TiVMnRu (P4mm) by DFT-PBEsol => volume of the conventional unit cell (4 atoms) 51.26 Å³
CaAlSiN3 (Cc) by DFT-r2SCAN => cell volume (24 atoms) 280.3 Å³, volume per atom 11.68 Å³